Computed values

Calculations on tetragonal BaZrN2 (P4/nmm) with GGA-PBE yield a cell volume (8 atoms) of 147.5 Å³.
Calculations on AlB2-type LuB2 with vdW-DF2 yield a cell volume of 34.89 Å³, a number of formula units Z of 1 and a volume per atom of 11.63 Å³.
Calculations on ZnMoN2 (P63/mmc) with AM05 yield a cell volume of 77.11 Å³ and a number of atoms in the cell of 8.
Calculations on WOBr2 (C2/m) with r2SCAN+rVV10 yield a cell volume of 343.4 Å³ and a number of formula units Z of 4.
Calculations on B1 CeS with MACE-MPA-0 (machine-learned potential) yield a cell volume of 184.9 Å³ and a number of formula units Z of 4.
With PBE+U, we obtain for rhombohedral LaNiO3 a cell volume (hexagonal axes, Z = 6) of 352.2 Å³.
With MACE-MPA-0 (machine-learned potential), we obtain for Pd16SbPI2 (I-4) a cell volume of 689.7 Å³ and a number of atoms in the cell of 40.
With r2SCAN+rVV10, we obtain for orthorhombic Zn2InSi2As5 (C2221) a cell volume of 900.0 Å³ and a number of atoms in the cell of 40.
With revPBE+D3, we obtain for alpha-Gd a cell volume of 60.40 Å³ and a number of atoms in the cell of 2.
With SevenNet-l3i5 (machine-learned potential), we obtain for Bi3RuAl2O9 (P-3m1) a cell volume of 171.7 Å³ and a number of atoms in the cell of 15.
With r²SCAN, we obtain for tetragonal Fe4Co2IrPt (P4/mmm) a cell volume of 102.4 Å³, a number of atoms in the cell of 8 and a volume per atom of 12.80 Å³.
With GGA-PBE, we obtain for trigonal ZrSiC2 (P3m1) a cell volume of 214.6 Å³, a number of formula units Z of 4 and a volume per atom of 13.41 Å³.
Calculations on triclinic Na4GeO4 (P-1) with r²SCAN yield a cell volume (18 atoms) of 241.7 Å³.
With r²SCAN, we obtain for hexagonal YNi2Pt3 (P6/mmm) a cell volume (Z = 1) of 97.14 Å³ and a volume per atom of 16.19 Å³.
With PET-OMat-S (machine-learned potential), we obtain for monoclinic CsAgS3 (C2/c) a cell volume (Z = 4) of 617.5 Å³.
Calculations on tetragonal TaW2Ge (P4/mmm) with r²SCAN yield a cell volume (Z = 20) of 1282 Å³.
Calculations on rhombohedral Li3Ag3Sb2O8 (R3) with MACE-MPA-0 (machine-learned potential) yield a cell volume (hexagonal axes, 48 atoms) of 672.6 Å³ and a volume per atom of 14.01 Å³.
Calculations on rhombohedral WRuNiSi3 (R3m) with GGA-PBEsol yield a cell volume (hexagonal axes, 18 atoms) of 262.2 Å³.
Calculations on monoclinic C3H9ClSn (P21/m) with r2SCAN+D3(BJ) yield a cell volume of 323.7 Å³ and a number of formula units Z of 2.
Calculations on tetragonal Sc2FeAl4Ga2 (I4/mmm) with GGA-PBEsol yield a cell volume of 304.6 Å³ and a number of atoms in the cell of 18.
With PET-OMat-S (machine-learned potential), we obtain for rhombohedral ScInS2 (R3m) a cell volume (hexagonal axes) of 274.8 Å³ and a number of formula units Z of 3.
With HSE, we obtain for MgCdTe2 (Cm) a cell volume of 552.5 Å³ and a number of formula units Z of 4.
With r²SCAN, we obtain for Co3MnSe8 (R-3) a cell volume (hexagonal axes, 36 atoms) of 657.0 Å³ and a volume per atom of 18.25 Å³.
Calculations on cubic K3SF (Pm-3m) with HSE yield a cell volume (5 atoms) of 129.2 Å³.
With HSEsol, we obtain for hexagonal RbTaS3 (P63mc) a cell volume of 259.0 Å³, a number of atoms in the cell of 10 and a volume per atom of 25.90 Å³.
Calculations on orthorhombic Ru3PdGa4 (Pmmm) with r²SCAN yield a cell volume (Z = 1) of 109.3 Å³ and a volume per atom of 13.66 Å³.
With GGA-PBE, we obtain for hexagonal Ba2W3P3 (P-6m2) a cell volume (Z = 2) of 367.4 Å³.
Calculations on monoclinic AuAsS2 (Cm) with DFT-LDA (remark: doubtful: it relaxed to a cell whose proportions differ from the given one's by over 8%) yield a cell volume of 164.5 Å³ and a number of atoms in the cell of 8.
With r²SCAN, we obtain for orthorhombic SrRhO3 (Pnma) a cell volume (Z = 4) of 242.8 Å³.
Calculations on tetragonal Eu2Au4GaGe3 (P-4m2) with MACE-MPA-0 (machine-learned potential) yield a cell volume of 216.1 Å³ and a number of atoms in the cell of 10.
Calculations on rhombohedral FrBiF6 (R-3) with rVV10 yield a cell volume (hexagonal axes) of 453.4 Å³ and a number of formula units Z of 3.
With PET-OMat-S (machine-learned potential), we obtain for Mg4NiGa (I422) a cell volume of 221.6 Å³, a number of atoms in the cell of 12 and a volume per atom of 18.47 Å³.